DFT results

Fe4BiAs (Imma) was studied in optB88-vdW (remark: another spin order may be lower), where its total spin moment per formula unit equals 9.80 μB.
Ni7Ge4 (Imm2) was studied in r2SCAN, where its magnetic moment per formula unit equals 0.00 μB.
Cs2Rh2AlAs2Te2 (P-4m2) was studied in r2SCAN, where its magnetic moment equals 0.00 μB/formula unit.
Ge4Se3S (Pm) was studied in r2SCAN+D4, where its magnetic moment per formula unit equals 0.00 μB.
CaAuP (P-6m2) was studied in r2SCAN, where its magnetic moment equals 0.00 μB/formula unit.
Within PBEsol, Sr8Ir4Fe3Co (R3m) (remark: another spin order may be lower) is found to have a total magnetic moment of 10.28 μB/formula unit.
Ca2Mg(CO3)3 (P31c) was studied in r2SCAN, where its magnetic moment per formula unit equals 0.00 μB.
Within v2-sregTM, CoPt2Cu2 (P-3m1) (remark: another spin order may be lower) is found to have a magnetic moment per formula unit of 2.27 μB.
Co2TiSnO6 (R3) was studied in PBEsol (remark: another spin order may be lower), where its total spin moment equals 6.0 μB/formula unit.
Within r2SCAN, CaAl2O(BO3)2 (P-6) is found to have a total magnetization of 0.00 μB per formula unit.
Within r2SCAN, Fe3PdB (Pm-3m) is found to have a magnetic moment per formula unit of 8.64 μB.
La4Ni3O10 (La4310) (Cmce) was studied in r2SCAN+U, where its net moment per formula unit equals 4.00 μB.
UPtSn (F-43m) was studied in r2SCAN+rVV10, where its magnetic moment equals 0.00 μB per formula unit.
Ni15RhZn4 (P4/mmm) was studied in r2SCAN, where its net magnetic moment equals 8.49 μB/formula unit.
Within r2SCAN, MnNi2 (I4_1/amd) is found to have a total magnetic moment of 4.88 μB per formula unit.
Within r2SCAN, LuInZr2N2 (P6_3/mmc) is found to have a total magnetic moment of 0.00 μB per formula unit.
Within r2SCAN, Nb6VRh (I4/mmm) is found to have a net magnetic moment of 0.00 μB/formula unit.
Within HSE06, La3RhO6 (R-3) is found to have a total magnetic moment per formula unit of 0.00 μB.
Within r2SCAN, MnFeNi4Si2 (P4/mmm) (remark: another spin order may be lower) is found to have a net moment of 8.35 μB/formula unit.
Within PBEsol, SrLaMnAlO6 (F-43m) is found to have a magnetic moment of 0.00 μB per formula unit.
Within HSE06+D3, SnSe (tin selenide) (Cmc2_1) is found to have a total magnetic moment of 0.00 μB/formula unit.
Within r2SCAN+rVV10, ThZnAsN (P4/nmm) is found to have a magnetic moment per formula unit of 0.00 μB.
Within r2SCAN, ZrV2H4 (I4_1/a) (remark: the magnetic order is undecided) is found to have a total magnetic moment of 0.00 μB per formula unit.
PdCu (R-3m) was studied in r2SCAN, where its total magnetic moment per formula unit equals 0.00 μB.
CrWPt8Pd2 (Fmmm) was studied in BLYP (remark: another spin order may be lower), where its total magnetization equals 1.96 μB per formula unit.
Within r2SCAN+U, AcWO4 (C2/c) is found to have a magnetic moment per formula unit of 0.00 μB.
K2Li3AlSe4 (C222) was studied in PBE, where its magnetic moment equals 0.00 μB per formula unit.
Within r2SCAN+U, NaCr3O8 (C2/m) is found to have a magnetic moment of 0.00 μB/formula unit.
CsFeF6 (R-3m) was studied in rSCAN (remark: another spin order may be lower), where its magnetic moment equals 3.00 μB per formula unit.
cubic vacancy-ordered double perovskite rubidium hexaiodotellurate was studied in r2SCAN+rVV10, where its magnetic moment equals 0.00 μB per formula unit.
CuAl2SbO6 (P3) was studied in r2SCAN+rVV10, where its total spin moment equals 0.00 μB per formula unit.
Within r2SCAN, FeNi6Pd (P-6m2) is found to have a total spin moment per formula unit of 7.9 μB.